First-principles data

Co3GeSi5 (P-3m1, trigonal); r²SCAN; unit cell volume (18 atoms) 231.1 Å³